According to r2SCAN, YCu$_3$Pt$_4$O$_{12}$ (Im$\bar{3}$) has a Curie transition temperature of 63 K, a mean-field transition temperature T$_{MF}$ of 89 K, a Curie-Weiss temperature θ$_{CW}$ of 89 K and a bandwidth of the spin-wave dispersion of 106 meV.

According to r2SCAN+U, Y$_4$CoCr$_3$O$_{12}$ (P$\bar{1}$) has a Curie transition temperature of 165 K, a mean-field transition temperature T$_{MF}$ of 208 K, a Curie-Weiss temperature θ$_{CW}$ of 22 K, a bandwidth of the spin-wave dispersion of 64 meV, a spin wave stiffness parameter D$_{sw}$ of 428 meV Å² and an exchange stiffness coefficient of 2.4 pJ/m.

At the r2SCAN level, Ba$_3$Sc$_2$NbO$_9$ (P$\bar{3}$m1) shows a Curie transition temperature of 138 K, a mean-field transition temperature T$_{MF}$ of 230 K, a Curie-Weiss temperature θ$_{CW}$ of 230 K and a bandwidth of the spin-wave dispersion of 636 meV.

According to r2SCAN+U, AgZnNiF$_6$ (C2/c) has a Curie transition temperature of 68 K, a mean-field transition temperature T$_{MF}$ of 152 K, a Curie-Weiss temperature θ$_{CW}$ of -132 K, a bandwidth of the spin-wave dispersion of 86 meV, a spin wave stiffness parameter D$_{sw}$ of 135 meV Å² and an exchange stiffness coefficient of 0.48 pJ/m.

At the r2SCAN level, SrSc(PO$_4$)$_2$ (C2/m) shows a Curie transition temperature of 73 K, a mean-field transition temperature T$_{MF}$ of 153 K, a Curie-Weiss temperature θ$_{CW}$ of 153 K and a bandwidth of the spin-wave dispersion of 315 meV.

According to r2SCAN, V$_5$Sb$_4$ (I4/m) has a Curie transition temperature of 1040 K, a mean-field transition temperature T$_{MF}$ of 1710 K, a Curie-Weiss temperature θ$_{CW}$ of -782 K and a bandwidth of the spin-wave dispersion of 754 meV.

According to r2SCAN, Y$_5$In$_2$Bi$_2$ (Cmce) has a Curie transition temperature of 54 K, a mean-field transition temperature T$_{MF}$ of 67 K, a Curie-Weiss temperature θ$_{CW}$ of 67 K and a bandwidth of the spin-wave dispersion of 243 meV.

At the r2SCAN level, Ca$_2$MnRhO$_6$ (C2/m) shows a Curie transition temperature of 158 K, a mean-field transition temperature T$_{MF}$ of 181 K, a Curie-Weiss temperature θ$_{CW}$ of 181 K and a bandwidth of the spin-wave dispersion of 34 meV.

At the r2SCAN level, CuV$_2$S$_4$ (F$\bar{4}$3m) shows a Curie transition temperature of 321 K, a mean-field transition temperature T$_{MF}$ of 587 K, a Curie-Weiss temperature θ$_{CW}$ of 587 K, a bandwidth of the spin-wave dispersion of 277 meV, a spin wave stiffness parameter D$_{sw}$ of 388 meV Å² and an exchange stiffness coefficient of 3.9 pJ/m.

According to r2SCAN+U, AgMo$_2$O$_2$(PO$_4$)(P$_2$O$_7$) (P2$_1$/c) has a Curie transition temperature of 5.3 K, a mean-field transition temperature T$_{MF}$ of 19 K, a Curie-Weiss temperature θ$_{CW}$ of -20 K and a bandwidth of the spin-wave dispersion of 9.4 meV.

At the r2SCAN+U level, ZnCrO3 (C2/c) shows a Curie transition temperature of 94 K, a mean-field transition temperature T$_{MF}$ of 154 K, a Curie-Weiss temperature θ$_{CW}$ of 152 K, a bandwidth of the spin-wave dispersion of 81 meV, a spin wave stiffness parameter D$_{sw}$ of 66 meV Å² and an exchange stiffness coefficient of 1.0 pJ/m.

At the r2SCAN+U level, CrV3(PO4)6 (R3) shows a Curie transition temperature of 7.9 K, a mean-field transition temperature T$_{MF}$ of 10 K, a Curie-Weiss temperature θ$_{CW}$ of 10 K and a bandwidth of the spin-wave dispersion of 2.3 meV.

According to r2SCAN, Y$_2$ZnGa$_2$ (C2/m) has a Curie transition temperature of 96 K, a mean-field transition temperature T$_{MF}$ of 143 K, a Curie-Weiss temperature θ$_{CW}$ of 143 K and a bandwidth of the spin-wave dispersion of 306 meV.